Compound	Symmetry	Theory	Unit cell volume [Å³]	Number of formula units Z
ZnCdS2	Cm	Stillinger-Weber (force field)	533.0	6
CsK2PdF6	P21/c	r2SCAN	382.0	2